Q: What does r2SCAN+rVV10 give for tetragonal TmAgTe2?
A: The conduction-band density-of-states effective mass is 0.84 m_0, the effective density of states at the conduction band edge at room temperature is 1.9e+19 per cm³, the energy separation to the next conduction band is 0.02 eV, the mh is 0.42 m_0, the valence band DOS mass is 0.41 m_0 and the effective DOS Nv (T = 300 K) is 6.6e+18 per cm³.

Task: estimate the PBEsol result for CdGaBiSe (R3m) (remark: without LO-TO splitting).
Answer: highest Γ-point phonon frequency 215 1/cm

Q: What does r2SCAN give for SrMgPt2Ge2 (P-3m1)?
A: The bare conduction-electron plasma energy Ep is 5.45 eV, the unscreened plasma energy (minimum over polarisation directions) is 1.97 eV, the lowest plasmon excitation energy is 14.70 eV, the plasmonic figure of merit −ε′/ε″ at 633 nm is 0.47 and the solar-weighted absorptance of an optically thick sample is 42 %.

Task: estimate the r2SCAN+U result for Ba3ZrV2O9 (C2).
Answer: magnetic moment 0.00 μB per atom

Q: What does r2SCAN+D4 give for Y2GeI2 (R-3m)?
A: The magnetic moment is 0.00 μB per atom.

Task: estimate the r2SCAN+rVV10 result for Rb3Sb2Cl9 (Pnma).
Answer: formation energy from the elements -1.65 eV atom⁻¹

Task: estimate the HSE06 result for Cu2SiTe2Se (Cmc2_1).
Answer: calculated smallest direct gap 1.20 eV

Q: What does RPA, on RPBE's structures give for the (001) surface plane of CaRu2P2 (I4/mmm)?
A: The E_ads^RPA(CO) is -0.43 eV.

Task: estimate the r2SCAN result for SrY(BO3)2 (C2/c).
Answer: formation energy from the elements -2.94 eV atom⁻¹

Task: estimate the r2SCAN result for Sr4RhTaO8 (Cmmm).
Answer: dNN(Ta–O) 1.94 angstrom, dNN(Rh–O) 2.00 angstrom and dNN(Sr–O) 2.39 angstrom

Task: estimate the r2SCAN result for Hf4Co3Ir (R-3m).
Answer: magnetisation μ0M 0.34 T and spin polarisation at the Fermi level 62 %

Task: estimate the r2SCAN result for CaAgF6 (P-1).
Answer: G 19.6 GPa, E 51.3 GPa, Poisson's ratio (μ) 0.30, volumetric mass density 3.93 g/cm3, bulk modulus (K) 40.9 GPa and A^U 6.2

Task: estimate the r2SCAN+rVV10 result for C8H10O5 (P2_1).
Answer: bulk modulus B 16 GPa

Q: What does r2SCAN give for RaBaAlNbO6 (F-43m)?
A: The G is 97 GPa and the E is 246 GPa.

Task: estimate the r2SCAN result for La5P4S (Immm).
Answer: unscreened plasma energy ħω_pl 3.0 eV, r.m.s. band velocity at the Fermi level 0.65 ×10⁶ m/s, DOS at EF summed over both spin channels 0.22 per eV per atom, electron-phonon coupling strength 0.17, transport e-ph coupling strength (λtr) 0.20 and phonon energy at which the cumulative transport electron-phonon coupling reaches half its total 26 meV

Task: estimate the r2SCAN+rVV10 result for cubic Si(111) on top of hexagonal InGaO3(0001).
Answer: shortest interatomic distance across the interface 1.70 angstrom

Task: estimate the HSE06 result for NaSnICl2 (P2_1/m).
Answer: calculated energy gap 3.50 eV

Q: What does r2SCAN+rVV10 give for CrPSe2S2 (C2/m)?
A: The rms displacement u_rms of Cr along [100] at T = 298 K is 0.084 angstrom, the u_rms(Cr) along b at 298 K is 0.087 angstrom, the square root of the c-axis mean-square displacement (MSD) of Cr at 298 K is 0.113 angstrom, the rms displacement u_rms of P along [100] at T = 298 K is 0.083 angstrom, the u_rms(P) along b at 298 K is 0.096 angstrom and the square root of the c-axis mean-square displacement (MSD) of P at 298 K is 0.109 angstrom.

Q: What does r2SCAN give for Mn2FeInC (P4/mmm)?
A: The 3d-projected local density of states at the Fermi level per eV per manganese atom is 0.25, the 3d-projected local density of states at the Fermi level per eV per iron atom is 0.28, the 5s-projected local density of states at the Fermi level per eV per indium atom is 0.019, the 5p-projected local density of states at the Fermi level per eV per indium atom is 0.10 and the 2p-projected local density of states at the Fermi level per eV per carbon atom is 0.080.

Task: estimate the r2SCAN result for BaCuInF7 (C2/c).
Answer: square root of the per-axis mean-square displacement (MSD) of Ba at 298 K 0.106 angstrom, square root of the per-axis mean-square displacement (MSD) of Cu at 298 K 0.100 angstrom, square root of the per-axis mean-square displacement (MSD) of In at 298 K 0.093 angstrom and square root of the per-axis mean-square displacement (MSD) of F at 298 K 0.130 angstrom

Q: What does HSE06+SOC give for mobile holes (h⁺) in anti-CdCl2-type caesium oxide (R-3m)?
A: The thermopower S with 1e+18 carriers/cm³ at 900 K is 861 μV/K, the thermopower S with 1e+19 carriers/cm³ at 900 K is 662 μV/K, the thermopower S with 1e+20 carriers/cm³ at 900 K is 464 μV/K and the thermopower S with 1e+21 carriers/cm³ at 900 K is 269 μV/K.

Task: estimate the r2SCAN result for the (001) surface of MgNiIr (Imma) (ending in half a plane of Ni over Mg).
Answer: out-of-plane displacement of outer nickel atoms (positive away from the slab centre) -0.12 angstrom

Task: estimate the r2SCAN+rVV10 result for Ag2MgSnTe4 (I-4).
Answer: average on-site IFC (Ag) 50 N/m, average on-site IFC (Mg) 81 N/m, average on-site IFC (Sn) 147 N/m and average on-site IFC (Te) 103 N/m

Q: What does r2SCAN give for Ag2Au5Zn2In (P4/mbm)?
A: The density of states at the Fermi energy is 0.28 per eV per atom.

Task: estimate the HSE06 result for Pb2CuNpS5 (Cmc2_1).
Answer: calculated energy gap 0.47 eV

Q: What does r2SCAN give for Sr2Ni4SbAs3 (P-4m2)?
A: The bulk modulus B is 96 GPa.

Q: What does PET-OMAD-S (machine-learned potential) give for Al4NP2As (Pm)?
A: The atomic volume is 17.9 Å³/atom.

Q: What does r2SCAN give for Sc2MgGa2 (P4/mbm)?
A: The G is 50 GPa and the E is 122 GPa.

Q: What does r2SCAN+rVV10 give for CrFe3As3 (Pnma)?
A: The volumetric mass density is 7.05 g/cm3, the decomposition energy (negative if stable) is 86 meV per atom, the atomisation energy per atom is 4.07 eV atom⁻¹ and the N(EF) is 0.53 per eV per atom.

Task: estimate the HSE06+D3(BJ) result for ZrSe2I2 (C2/m).
Answer: atomic volume 30.2 Å³/atom

Q: What does r2SCAN+SOC give for Sc6As2PSe3 (C2/m)?
A: The formation energy from the elements is -1.79 eV atom⁻¹.

Q: What does HSE06+SOC give for In0.5625Al0.4375As0.6875Sb0.3125/In0.25Al0.125Ga0.625As0.1875Sb0.8125 on InAs(110)?
A: The conduction band discontinuity ΔEc (positive if higher in In0.25Al0.125Ga0.625As0.1875Sb0.8125) is 0.194 eV, the valence band discontinuity ΔEv (positive if higher in In0.5625Al0.4375As0.6875Sb0.3125) is -0.473 eV, the calculated energy gap of In0.5625Al0.4375As0.6875Sb0.3125 is 0.838 eV and the calculated energy gap of In0.25Al0.125Ga0.625As0.1875Sb0.8125 is 0.559 eV.